Simulation summary

## Rb2LiYBr6 elpasolite (Fm-3m)
r2SCAN+rVV10 results
calculated band gap: 4.53 eV

## Na3CsI4 (Cmmm, No. 65)
r2SCAN+rVV10 results
volume: 38.9 Å³/atom

## CoZr6Se2 (P-62m, No. 189)
SevenNet-l3i5 (machine-learned potential) results
volume: 19.6 Å³/atom

## Sm2GeB2O8 (Pbcn, No. 60)
r2SCAN meta-GGA results
mean Bader charge (Sm): 2.28 e
mean Bader charge (Ge): 2.47 e
mean Bader charge (B): 2.42 e
mean Bader charge (O): -1.48 e

## Hf2InAl (P4/mmm)
r2SCAN meta-GGA results
states at Fermi level with spin-orbit coupling: 0.61 per eV per atom

## C15H19AuClN3O (P21, No. 4)
r2SCAN+rVV10 results
field gradient Vzz (O): -17.9 ×10²¹ V/m²
field gradient's asymmetry (O): 0.41
quadrupole coupling size (O): 11.1 MHz
highest NQR line (O): 3.22 MHz
field gradient Vzz (Cl): 14.9 ×10²¹ V/m²
field gradient's asymmetry (Cl): 0.07

## SnCoO3 (R-3, No. 148)
r2SCAN+U results
hole mass (in the ab plane): 20 m_e
hole mass (along c): 17 m_e

## Cu3Ho3Sb4 (I-43d, No. 220)
r2SCAN meta-GGA results
remark: 4f levels left out
gap slope with pressure: -0.9 meV/GPa
calculated gap slope with log volume: 0.08 eV
calculated least direct gap slope with log volume: -0.63 eV
hydrostatic bulk modulus: 85.2 GPa